Computed values

At the HSE06 hybrid DFT level, monoclinic Co₃AgCu₄ in Cm (applied [100]–[010] shear of +2.25%) (remark: doubtful: the cells may be in different spin or electronic states, so their differences needn't come from the stated change) shows a net moment of 0.7 μB per atom.
At the r2SCAN meta-GGA level, monoclinic Mn₇Si₃O₁₄ in P2₁ shows an energy of formation of -2.3 eV per atom.